- RuGa6 (Cmcm): r2SCAN calculated energy gap 0.00 eV
- Ca₈AgN₄ (I4/m): r2SCAN electron population outside the atomic regions per formula unit 0.22
- molybdenum disilicide (MoSi₂) (P6₂22), in the CrSi₂ lattice: r2SCAN (remark: doubtful: the gap is so narrow that the bands may be crossed or inverted) calculated direct band gap 0.822 eV
- niobium pyrophosphate (NbP₂O₇) (P2₁): HSE06 calculated minimum direct band gap 1.92 eV
- Cd₄SSe₃ (R3m): Stillinger-Weber (force field) cell volume per atom 26.9 A^3/atom
- Sc₄SnSe₃ (I4/mmm): r2SCAN real part of the relative permittivity at 633 nm 5.1, imaginary part of the dielectric function at 633 nm 11
- Ba₂BiTaO₆ (C2/m), light: sun, lifetime: 1, gap: G0W0, bands: semilocal: a photovoltaic cell's simulation (drift-diffusion, with G0W0's gap and AMSET on r2SCAN's bands) solar cell efficiency 1.35 %, PV cell open circuit voltage under solar irradiation 2.41 V, I_sc per watt of incident sunlight 6 mA/W, fill factor (FF) under sunlight 88 %
- CaLa2ZnTi2O9 (P21/c): HSE06 (remark: without LO-TO splitting) highest optical phonon frequency at Γ 759 1/cm
- Ni₈Ge₂As (C2/m): r2SCAN cell volume per atom 11.6 A^3/atom
- K₃Mn₂Br₅Cl₂ (I4/mmm): HSE06 maximum magnitude of the atomic-sphere moment μ(Mn) 4.40 Bohr magnetons
- YSc₃Pt₄ (P4/mmm): r2SCAN L* 77, color coordinate a* -5, b* (CIELAB color) 33, C*_ab 33
- B20 rhodium silicide: r2SCAN + spin-orbit coupling (remark: The undoped crystal's own electrons and holes change the coefficient by 10 μV/K or more up to 10²¹ per cm³ at 300 K, up to 10²¹ at 600 K and up to 10²¹ at 900 K, and the second set's often at heavier doping and lower temperature too. Those values hang on the overlap, and on giving electrons and holes the same relaxation time. HSE06 gives these bands no gap) intrinsic thermopower at 300 K with a scattering rate proportional to the density of states -35 μV K⁻¹, intrinsic thermopower at 600 K with a scattering rate proportional to the density of states -64 μV K⁻¹, intrinsic thermopower at 900 K with a scattering rate proportional to the density of states -63 μV K⁻¹
- Hf2Ni3CuIn2 (P3m1): r2SCAN elastic modulus c11 246 GPa, elastic modulus c12 117 GPa, elastic modulus c13 95.4 GPa, elastic modulus c33 240 GPa, elastic modulus c44 56.6 GPa, elastic modulus c14 3.1 GPa
- La4AsS3 (I4/mmm): r2SCAN+rVV10 real part of the relative permittivity at 633 nm 0.78, imaginary part of the dielectric function at 633 nm 1.7
- Pb8Sn7IrTe16 (Cm): r2SCAN+rVV10 cell volume per atom 32.3 A^3/atom
- TeI3Br (Pmn21): r2SCAN+rVV10 enthalpy of formation -0.14 eV per atom